DFT results

1. SrCa$_{4}$CdSe$_{6}$ (space group No. 12): r2SCAN+SOC cell volume 634.2 Å³, number of atoms in the cell 24
2. Bi4SSeTe4 (space group C2/m): DFT (LDA) unit cell volume 619.1 Å³, number of atoms in the cell 20
3. Ga$_{5}$Al$_{3}$N$_{8}$ (space group No. 156): DFT-PBE volume of the unit cell (16 atoms) 181.5 Å³
4. In$_{3}$Al$_{2}$GaP$_{6}$ (space group No. 8): DFT-r2SCAN unit cell volume 551.0 Å³, number of formula units Z 2
5. CsVMo$_{2}$O$_{8}$ (space group No. 164): DFT-PBEsol unit cell volume (12 atoms) 221.0 Å³
6. LuYNi$_{2}$In (space group No. 38): MACE-MPA-0 (machine-learned potential) volume of the conventional unit cell 201.3 Å³, number of formula units Z 2
7. NbCo$_{2}$Rh$_{5}$ (space group No. 123): DFT-r2SCAN cell volume (16 atoms) 217.8 Å³
8. TaNbO$_{5}$ (space group No. 11): PET-OMAD-S (machine-learned potential) unit cell volume (14 atoms) 192.6 Å³
9. Sr$_{3}$Al$_{2}$Si$_{2}$ (space group No. 71): DFT-PBEsol cell volume 378.6 Å³, number of formula units Z 2
10. LN (space group No. 99): PET-MAD-S 1.6 (machine-learned potential) unit cell volume (5 atoms) 62.94 Å³
11. Sc$_{2}$RuNi (space group No. 123): DFT-HSE06 unit cell volume (4 atoms) 64.03 Å³
12. Cs$_{6}$PdTa$_{4}$F$_{28}$ (space group No. 2): r2SCAN+rVV10 unit cell volume 723.1 Å³, number of formula units Z 1
13. NiCu2Al3 (space group P4/mmm): DFT-r2SCAN unit cell volume 74.76 Å³, number of atoms in the cell 6
14. NaGa$_{2}$Mo$_{6}$N$_{9}$ (space group No. 174): DFT-r2SCAN cell volume V (Z = 1) 212.8 Å³
15. ScTaC (space group F-43m): DFT-r2SCAN unit cell volume 732.5 Å³, number of atoms in the cell 48
16. CdPdCl$_{6}$ (space group No. 148): r2SCAN+rVV10 cell volume (hexagonal axes) 537.1 Å³, number of formula units Z 3
17. Ga$_{2}$AlAs$_{2}$Sb (space group No. 119): DFT-PBE cell volume (12 atoms) 308.7 Å³
18. Mo$_{2}$GeSi$_{3}$ (space group No. 99): DFT-PBEsol cell volume V 81.91 Å³, number of atoms in the cell 6
19. Co3Al (space group P-3m1): MACE-MPA-0 (machine-learned potential) conventional cell volume (4 atoms) 46.65 Å³, volume per atom 11.66 Å³
20. copper cobaltite (space group No. 141): r2SCANh conventional cell volume 254.2 Å³, number of formula units Z 4
21. Ba$_{15}$LaAcSn$_{15}$O$_{48}$ (space group No. 146): B3LYP unit cell volume (hexagonal axes) 3564 Å³, number of formula units Z 3
22. Mg$_{5}$Eu$_{9}$Ni$_{4}$ (space group No. 123): PBE+U conventional cell volume (18 atoms) 519.1 Å³
23. CsRbK$_{2}$Cl$_{4}$ (space group No. 10): PET-MAD-S 1.6 (machine-learned potential) unit cell volume 280.9 Å³, number of formula units Z 1, volume per atom 35.12 Å³
24. LiSi$_{2}$N$_{3}$ (space group No. 36): DFT-HSE06 cell volume V 231.6 Å³, number of formula units Z 4, volume per atom 9.650 Å³